Computed values

Q: What does r2SCAN meta-GGA give for In$_{5}$Rh$_{2}$Ti$_{4}$ (No. 10)?
A: The 11 component of the elastic stiffness tensor in Voigt notation is 187 GPa, the 12 component of the elastic stiffness tensor in Voigt notation is 61.6 GPa, the 13 component of the elastic stiffness tensor in Voigt notation is 71.0 GPa, the 22 component of the elastic stiffness tensor in Voigt notation is 168 GPa, the 23 component of the elastic stiffness tensor in Voigt notation is 79.2 GPa and the 33 component of the elastic stiffness tensor in Voigt notation is 194 GPa.

Q: What does r2SCAN meta-GGA give for Pt$_{3}$Nd (No. 221)?
A: The 11 component of the elastic stiffness tensor in Voigt notation is 232 GPa, the 12 component of the elastic stiffness tensor in Voigt notation is 138 GPa and the 44 component of the elastic stiffness tensor in Voigt notation is 76.9 GPa.

Q: What does r2SCAN+U give for gamma-cobalt metavanadate?
A: The 24 component of the elastic stiffness tensor in Voigt notation is -0.7 GPa, the 25 component of the elastic stiffness tensor in Voigt notation is 1.6 GPa, the 26 component of the elastic stiffness tensor in Voigt notation is -18.3 GPa, the 34 component of the elastic stiffness tensor in Voigt notation is 4.8 GPa, the 35 component of the elastic stiffness tensor in Voigt notation is -13.6 GPa and the 36 component of the elastic stiffness tensor in Voigt notation is -27.9 GPa.

Q: What does r2SCAN meta-GGA give for Sc4Mg3Hf (P4/mmm)?
A: The 11 component of the elastic stiffness tensor in Voigt notation is 112 GPa, the 12 component of the elastic stiffness tensor in Voigt notation is 9.2 GPa, the 13 component of the elastic stiffness tensor in Voigt notation is 48.0 GPa, the 33 component of the elastic stiffness tensor in Voigt notation is 70.6 GPa, the 44 component of the elastic stiffness tensor in Voigt notation is 59.3 GPa and the 66 component of the elastic stiffness tensor in Voigt notation is 19.7 GPa.

Q: What does r2SCAN meta-GGA give for Ga$_{5}$InZn$_{2}$ (No. 71)?
A: The 11 component of the elastic stiffness tensor in Voigt notation is 69.1 GPa, the 12 component of the elastic stiffness tensor in Voigt notation is 50.7 GPa, the 13 component of the elastic stiffness tensor in Voigt notation is 36.8 GPa, the 22 component of the elastic stiffness tensor in Voigt notation is 85.0 GPa, the 23 component of the elastic stiffness tensor in Voigt notation is 54.5 GPa and the 33 component of the elastic stiffness tensor in Voigt notation is 79.0 GPa.

Q: What does r2SCAN meta-GGA give for calcium metasilicate (No. 15)?
A: The 46 component of the elastic stiffness tensor in Voigt notation is -2.2 GPa.

Task: estimate the r2SCAN+rVV10 result for C$_{11}$H$_{17}$N$_{5}$S$_{2}$ (No. 2).
Answer: 44 component of the elastic stiffness tensor in Voigt notation 8.7 GPa, 55 component of the elastic stiffness tensor in Voigt notation 6.7 GPa, 66 component of the elastic stiffness tensor in Voigt notation 4.3 GPa, 14 component of the elastic stiffness tensor in Voigt notation 1.5 GPa, 15 component of the elastic stiffness tensor in Voigt notation 0.1 GPa and 16 component of the elastic stiffness tensor in Voigt notation -0.9 GPa

Q: What does r2SCAN meta-GGA give for NiFe$_{3}$Zr$_{2}$ (No. 166)?
A: The 11 component of the elastic stiffness tensor in Voigt notation is 237 GPa, the 12 component of the elastic stiffness tensor in Voigt notation is 97.0 GPa, the 13 component of the elastic stiffness tensor in Voigt notation is 83.3 GPa, the 33 component of the elastic stiffness tensor in Voigt notation is 284 GPa, the 44 component of the elastic stiffness tensor in Voigt notation is 67.1 GPa and the 14 component of the elastic stiffness tensor in Voigt notation is 1.3 GPa.